First-principles data

Q: What does r2SCAN+U shifted to the HSE06 gap give for MnSb4O12 in P1?
A: The long-wavelength index of refraction is 2.09, the ion-clamped dielectric constant is 4.38, the 589 nm refractive index is 2.17, the long-wavelength Δn is 0.036, the birefringence Δn at 589 nm is 0.042 and the ν_d is 17.

Q: What does r2SCAN+U shifted to the HSE06 gap give for Y3Ga3Cr2O12 in Ia-3d?
A: The long-wavelength index of refraction is 1.94, the ion-clamped dielectric constant is 3.75, the 589 nm refractive index is 1.97, the ν_d is 44, the direct absorption onset at α = 1 μm⁻¹ is 5.20 eV and the calculated blueshift of the absorption onset from the bandgap is 0.36 eV.

Task: estimate the r2SCAN+rVV10 shifted to the HSE06 gap result for C7H14ClN10NdO6 in P-1.
Answer: long-wavelength index of refraction 1.69, ion-clamped dielectric constant 2.87, 589 nm refractive index 1.72, long-wavelength Δn 0.200, birefringence Δn at 589 nm 0.215 and ν_d 43

Q: What does r2SCAN+rVV10 shifted to the HSE06 gap give for Cs5I3Br2 in C2/m?
A: The long-wavelength index of refraction is 1.67, the ion-clamped dielectric constant is 2.80, the 589 nm refractive index is 1.71, the long-wavelength Δn is 0.002, the birefringence Δn at 589 nm is 0.003 and the ν_d is 30.

Q: What does r2SCAN shifted to the HSE06 gap give for KDyW2O8 in C2/c?
A: The long-wavelength index of refraction is 2.05, the ion-clamped dielectric constant is 4.22, the 589 nm refractive index is 2.10, the long-wavelength Δn is 0.048, the birefringence Δn at 589 nm is 0.051 and the ν_d is 31.

Q: What does r2SCAN+rVV10 shifted to the HSE06 gap give for Na2InAlTe4 in I-4?
A: The long-wavelength index of refraction is 2.42, the ion-clamped dielectric constant is 5.84, the 589 nm refractive index is 2.66, the long-wavelength Δn is 0.081, the birefringence Δn at 589 nm is 0.058 and the direct absorption onset at α = 1 μm⁻¹ is 2.69 eV.

Q: What does r2SCAN+U shifted to the HSE06 gap give for NaBa3FeO6 in R-3c?
A: The long-wavelength index of refraction is 2.24, the ion-clamped dielectric constant is 5.04, the 589 nm refractive index is 2.47, the long-wavelength Δn is 0.002, the birefringence Δn at 589 nm is 0.010 and the direct absorption onset at α = 1 μm⁻¹ is 2.68 eV.

Task: estimate the r2SCAN+U shifted to the HSE06 gap result for Na2CeCo3F12 in R-3m.
Answer: long-wavelength index of refraction 1.47, ion-clamped dielectric constant 2.16, 589 nm refractive index 1.49, long-wavelength Δn 0.011, birefringence Δn at 589 nm 0.016 and direct absorption onset at α = 1 μm⁻¹ 2.92 eV

Q: What does r2SCAN shifted to the HSE06 gap give for triclinic KGdMo2O8?
A: The long-wavelength index of refraction is 2.02, the ion-clamped dielectric constant is 4.07, the 589 nm refractive index is 2.07, the long-wavelength Δn is 0.040, the birefringence Δn at 589 nm is 0.043 and the ν_d is 29.

Task: estimate the r2SCAN+rVV10 shifted to the HSE06 gap result for C9H11IO3 in P-1.
Answer: long-wavelength index of refraction 1.71, ion-clamped dielectric constant 2.92, 589 nm refractive index 1.73, long-wavelength Δn 0.135, birefringence Δn at 589 nm 0.149 and ν_d 41

Q: What does r2SCAN shifted to the HSE06 gap give for spinel MnCr2S4 in Fd-3m?
A: The long-wavelength index of refraction is 2.73, the ion-clamped dielectric constant is 7.47, the 589 nm refractive index is 3.02, the direct absorption onset at α = 1 μm⁻¹ is 2.58 eV, the calculated blueshift of the absorption onset from the bandgap is 0.38 eV and the direct absorption onset at α = 10 μm⁻¹ is 2.80 eV.

Q: What does r2SCAN shifted to the HSE06 gap give for KLiZnH4 in P6_3?
A: The long-wavelength index of refraction is 1.69, the ion-clamped dielectric constant is 2.84, the 589 nm refractive index is 1.73, the long-wavelength Δn is 0.001, the birefringence Δn at 589 nm is 0.001 and the ν_d is 25.

Task: estimate the r2SCAN+rVV10 shifted to the HSE06 gap result for NaCaScBr6 in P-31c.
Answer: long-wavelength index of refraction 1.83, ion-clamped dielectric constant 3.35, 589 nm refractive index 1.88, long-wavelength Δn 0.012, birefringence Δn at 589 nm 0.012 and ν_d 25

Q: What does r2SCAN+rVV10 shifted to the HSE06 gap give for C8H8AgF3N4O3S in P-1?
A: The long-wavelength index of refraction is 1.71, the ion-clamped dielectric constant is 2.94, the 589 nm refractive index is 1.75, the long-wavelength Δn is 0.265, the birefringence Δn at 589 nm is 0.294 and the ν_d is 29.

Task: estimate the r2SCAN+rVV10 shifted to the HSE06 gap result for RbAgZnTe2 in Cmme.
Answer: long-wavelength index of refraction 2.46, ion-clamped dielectric constant 6.07, 589 nm refractive index 2.69, long-wavelength Δn 0.110, birefringence Δn at 589 nm 0.166 and direct absorption onset at α = 1 μm⁻¹ 2.66 eV

Q: What does r2SCAN+U shifted to the HSE06 gap give for Li4VF7 in F-43m?
A: The long-wavelength index of refraction is 1.38, the ion-clamped dielectric constant is 1.90, the 589 nm refractive index is 1.39, the ν_d is 77, the direct absorption onset at α = 1 μm⁻¹ is 3.83 eV and the calculated blueshift of the absorption onset from the bandgap is 0.10 eV.

Q: What does r2SCAN shifted to the HSE06 gap give for cuprosklodowskite (CuU2Si2O10(OH)2·6H2O)?
A: The long-wavelength index of refraction is 1.65, the ion-clamped dielectric constant is 2.74, the 589 nm refractive index is 1.68, the long-wavelength Δn is 0.077, the birefringence Δn at 589 nm is 0.069 and the ν_d is 41.

Task: estimate the r2SCAN shifted to the HSE06 gap with spin–orbit coupling result for SrTe in P6_3/mmc.
Answer: long-wavelength index of refraction 2.31, ion-clamped dielectric constant 5.33, 589 nm refractive index 2.48, long-wavelength Δn 0.033, birefringence Δn at 589 nm 0.030 and direct absorption onset at α = 1 μm⁻¹ 2.90 eV
In the lab, SrTe (Fm-3m) shows a refractive index of 2.41 (at 589 nm).

Q: What does r2SCAN+rVV10 shifted to the HSE06 gap give for RuBr3Cl in Cmcm?
A: The long-wavelength index of refraction is 2.69, the ion-clamped dielectric constant is 7.23, the 589 nm refractive index is 3.50, the long-wavelength Δn is 0.438, the birefringence Δn at 589 nm is 0.874 and the direct absorption onset at α = 1 μm⁻¹ is 1.86 eV.

Task: estimate the r2SCAN+rVV10 shifted to the HSE06 gap result for C5H5N5O5 in C2/c.
Answer: long-wavelength index of refraction 2.05, ion-clamped dielectric constant 4.20, 589 nm refractive index 2.30, long-wavelength Δn 0.872, birefringence Δn at 589 nm 1.224 and direct absorption onset at α = 1 μm⁻¹ 2.33 eV

Task: estimate the r2SCAN+rVV10 shifted to the HSE06 gap result for GdAuTe2 in P-42_1m.
Answer: long-wavelength index of refraction 3.47, ion-clamped dielectric constant 12.1, 589 nm refractive index 4.42, long-wavelength Δn 0.186, birefringence Δn at 589 nm 0.372 and direct absorption onset at α = 1 μm⁻¹ 0.92 eV

Q: What does r2SCAN+rVV10 shifted to the HSE06 gap give for C16H12N2O in P-1?
A: The long-wavelength index of refraction is 1.91, the ion-clamped dielectric constant is 3.66, the 589 nm refractive index is 2.00, the long-wavelength Δn is 0.634, the birefringence Δn at 589 nm is 0.753 and the ν_d is 13.

Q: What does r2SCAN shifted to the HSE06 gap give for Na3Bi2MnS6 in C2/m?
A: The long-wavelength index of refraction is 3.03, the ion-clamped dielectric constant is 9.19, the 589 nm refractive index is 3.09, the long-wavelength Δn is 0.420, the birefringence Δn at 589 nm is 0.596 and the direct absorption onset at α = 1 μm⁻¹ is 0.62 eV.

Task: estimate the r2SCAN+rVV10 shifted to the HSE06 gap result for AgPd2AuF8 in P-1.
Answer: long-wavelength index of refraction 2.72, ion-clamped dielectric constant 7.38, 589 nm refractive index 1.58, long-wavelength Δn 1.190, birefringence Δn at 589 nm 0.373 and direct absorption onset at α = 1 μm⁻¹ 1.19 eV

Task: estimate the r2SCAN+rVV10 shifted to the HSE06 gap result for YPuBr6 in C2.
Answer: long-wavelength index of refraction 1.78, ion-clamped dielectric constant 3.16, 589 nm refractive index 1.81, long-wavelength Δn 0.044, birefringence Δn at 589 nm 0.050 and ν_d 39

Task: estimate the r2SCAN shifted to the HSE06 gap result for RuIn3 in P42/mnm.
Answer: long-wavelength index of refraction 4.37, ion-clamped dielectric constant 19.1, 589 nm refractive index 4.78, long-wavelength Δn 0.022, birefringence Δn at 589 nm 1.223 and direct absorption onset at α = 1 μm⁻¹ 1.14 eV

Q: What does r2SCAN+rVV10 shifted to the HSE06 gap give for Rb2Cd2PdCl8 in C2/m?
A: The long-wavelength index of refraction is 1.84, the ion-clamped dielectric constant is 3.37, the 589 nm refractive index is 1.88, the long-wavelength Δn is 0.135, the birefringence Δn at 589 nm is 0.159 and the ν_d is 27.

Q: What does r2SCAN shifted to the HSE06 gap give for Ba2CaUO6 in P21/c?
A: The long-wavelength index of refraction is 1.95, the ion-clamped dielectric constant is 3.80, the 589 nm refractive index is 1.99, the long-wavelength Δn is 0.016, the birefringence Δn at 589 nm is 0.017 and the ν_d is 36.

Q: What does r2SCAN+rVV10 shifted to the HSE06 gap give for Cs3Sm2TmSe6 in C2/m?
A: The long-wavelength index of refraction is 2.29, the ion-clamped dielectric constant is 5.23, the 589 nm refractive index is 2.44, the long-wavelength Δn is 0.078, the birefringence Δn at 589 nm is 0.111 and the ν_d is 10.

Task: estimate the r2SCAN shifted to the HSE06 gap result for RuAs3O9 in P-1.
Answer: long-wavelength index of refraction 1.81, ion-clamped dielectric constant 3.27, 589 nm refractive index 1.86, long-wavelength Δn 0.119, birefringence Δn at 589 nm 0.150 and direct absorption onset at α = 1 μm⁻¹ 2.63 eV

Q: What does r2SCAN+rVV10 shifted to the HSE06 gap give for C6H4O4N2·2H2O in P-1?
A: The long-wavelength index of refraction is 1.73, the ion-clamped dielectric constant is 2.99, the 589 nm refractive index is 1.77, the long-wavelength Δn is 0.449, the birefringence Δn at 589 nm is 0.504 and the ν_d is 24.

Q: What does r2SCAN shifted to the HSE06 gap give for Ra2BiAmO6 in C2/m?
A: The long-wavelength index of refraction is 2.87, the ion-clamped dielectric constant is 8.25, the 589 nm refractive index is 3.38, the long-wavelength Δn is 0.178, the birefringence Δn at 589 nm is 2.046 and the direct absorption onset at α = 1 μm⁻¹ is 1.48 eV.